DFT results

fluorite CdF2 in Fm-3m, holes in the valence band by HSE06 + spin-orbit coupling → Seebeck coefficient at 300 K and a carrier concentration of 1e+18 cm⁻³ 797 uV/K, Seebeck coefficient at 300 K and a carrier concentration of 1e+19 cm⁻³ 598 uV/K, Seebeck coefficient at 300 K and a carrier concentration of 1e+20 cm⁻³ 401 uV/K, Seebeck coefficient at 300 K and a carrier concentration of 1e+21 cm⁻³ 210 uV/K